At the PBE level, tetragonal SrAu$_2$Al$_2$ in P4/nmm shows a net magnetic moment per formula unit of 0.00 μB.
At the PBEsol level, NaGdTi2O6 in I-42m (remark: another spin order may be lower) shows a magnetic moment of 7.0 μB/formula unit.
At the OFR2 level, cubic IrNi$_7$ in Fm$\bar{3}$m shows a net magnetic moment of 4.75 μB per formula unit.
At the WC level, trigonal CsMnFeCl$_6$ in P312 (remark: not the ground state; doubtful: the smearing may have much effect on the result) shows a total magnetic moment of 9.54 μB/formula unit.
At the r²SCAN+rVV10 level, Sr2YNbO6 in P21/c shows a magnetic moment per formula unit of 0.00 μB.
At the PBE+D2 level, hexagonal YCo$_4$Si in P$\bar{6}$m2 shows a net magnetic moment of 3.98 μB per formula unit.
According to r²SCAN+U, AgMnF6 in P-1 has a magnetic moment per formula unit of 2.0 μB.
At the PBE level, orthorhombic ErNiGe in Pnma (remark: 4f moments left out) shows a total magnetic moment per formula unit of 0.00 μB.
According to HSE06+D3, triclinic (PCl$_3$)(BrCl) in P1 has a total spin moment of 0.00 μB per formula unit.
At the r²SCAN+rVV10 level, HgBe4Se5 in P3 shows a net magnetic moment per formula unit of 0.00 μB.
At the SCAN level, BaV6O11 in P63/mmc shows a magnetic moment of 10.01 μB/formula unit.
According to r²SCAN, tetragonal LaNiMn$_2$N$_3$ in P4/nmm has a net moment per formula unit of 0.13 μB.
According to r²SCAN+U, hexagonal RbFe$_3$O$_6$ in P6$_3$/m (remark: the magnetic order is undecided) has a total spin moment of 3.0 μB/formula unit.
At the r²SCAN level, tetragonal Mo$_2$O$_5$ (molybdenum pentoxide) in I4$_1$/amd shows a total spin moment per formula unit of 0.00 μB.
According to r²SCAN+rVV10, tetragonal CuZnAsSe$_4$ in I$\bar{4}$ has a magnetic moment of 0.00 μB per formula unit.
At the TM level, MnMoS4 in P2/m (remark: another spin order may be lower) shows a total spin moment of 3.67 μB/formula unit.
At the r²SCANh level, double perovskite barium magnesium tungstate shows a net moment per formula unit of 0.00 μB.
According to r²SCAN+rVV10, orthorhombic FeVO$_3$ in Pnma has a total spin moment per formula unit of 3.0 μB.
At the rev-vdW-DF2 level, UFe4Si4 in I4/m (remark: not the ground state) shows a magnetic moment per formula unit of 1.96 μB.
According to r²SCAN, trigonal Cs$_8$Hf$_4$AsF$_{21}$ in P321 has a total magnetic moment of 0.00 μB/formula unit.
At the r²SCAN level, monoclinic Cs$_2$TiSnW$_2$O$_8$(AsO$_4$)$_2$ in Pm shows a magnetic moment per formula unit of 0.00 μB.
According to r²SCAN, tetragonal Mg$_8$Ge$_3$SiO$_{16}$ in P$\bar{4}$m2 has a total magnetic moment of 0.00 μB per formula unit.
At the HSEsol level, orthorhombic Sr$_2$SbVO$_6$ in Amm2 (remark: another spin order may be lower) shows a total spin moment of 0.8 μB per formula unit.
According to BEEF-vdW, GdCoB2 in Cc (remark: another spin order may be lower) has a net magnetic moment of 6.99 μB per formula unit.
At the r²SCAN level, tetragonal Mn$_4$Po$_3$Se in I$\bar{4}$2m shows a total magnetic moment of 0.00 μB per formula unit.
According to r²SCAN, monoclinic Ag$_8$PdGa$_7$O$_{16}$ in C2/m has a net magnetic moment per formula unit of 0.00 μB.
At the r²SCAN+rVV10 level, Sr5Bi2Te2S6 in P-3m1 shows a total magnetic moment of 0.00 μB per formula unit.
At the r²SCAN+rVV10 level, tetragonal LaZrRh in I4/mmm shows a total spin moment of 0.00 μB/formula unit.
At the r²SCAN level, rhombohedral LiNdSe$_2$ in R$\bar{3}$m (remark: other calculations of this phase find no net moment) shows a net moment of 3.0 μB per formula unit.
According to r²SCAN, CoAl7O12 in R-3 has a magnetic moment per formula unit of 0.00 μB.
According to PBEsol, triclinic Fe$_5$Co in P$\bar{1}$ (remark: doubtful: it relaxed to a cell whose proportions differ from the given one's by over 8%) has a net magnetic moment of 13.57 μB/formula unit.
According to vdW-DF-cx, Ti3VTe6 in R-3 has a total spin moment per formula unit of 3.28 μB.